Computed values

When a substitutional sulfur impurity in carbon [Fd-3m] is calculated with DFT-HSE06 (remark: shallow levels aren't counted), the highest stable q is 2 e and the min. stable charge state is -1 e. When Nb6Ir7Al16 [Fm-3m] is calculated with DFT-r2SCAN, the elastic constant C11 is 297 GPa, the elastic constant C12 is 136 GPa and the elastic constant C44 is 116 GPa. When Ta9IrSb2 [P42/mmc] is calculated with r²SCAN+rVV10, the rigidity modulus is 98 GPa and the modulus of elasticity is 255 GPa. We ran DFT (LDA) on Hf3Ta2SbN6 [P3m1] and found that its calculated energy band gap is 0.0 eV. We ran r²SCAN+rVV10 shifted to the HSE06 gap on Rb3TlW2S8 [P-3m1] and found that its calculated excess of the optical onset over the energy gap is 0.20 eV, its photon energy hν at the 10 per micron onset of direct absorption is 2.60 eV, its direct optical absorption coefficient α at λ = 589 nm is 0.00 per μm and its ideal PCE at 0.5 μm absorber thickness (direct transitions only) is 9.7 %. When NaIrS2 [P-3m1] is calculated with DFT (LDA) (remark: doubtful), the relative permittivity εr (electronic contribution, averaged over directions) is 10.31 and the long-wavelength refractive index n∞ averaged over polarisation directions is 3.212. We ran DFT-r2SCAN on ZrZn12 [I4/mmm] (remark: metallic, and in good metals electrons carry most of the heat) and found that its K/μ is 1.72, its longitudinal sound velocity vL is 4.97 km/s, its transverse elastic wave velocity vt is 2.85 km/s, its average sound velocity is 3.16 km/s, its Debye temp. is 385 K and its minimal lattice thermal conductivity (k_min) is 0.99 W m-1 K-1. We ran r²SCAN+U on BiCoSeO6 (0001) [P-31c] (top layer a half-occupied layer of Bi, then 3 O) and found that its surface energy γ is 0.8 J m⁻².